DFT results

Within rVV10, GaSe [Fm-3m] (remark: doubtful: it includes the strain energy of another functional's geometry) is found to have an energy relative to the P-6m2 structure of 188.8 meV/atom.